[r2SCAN] BaVAg6 intermetallic (P4/nmm): net moment per formula unit = 0.00 μB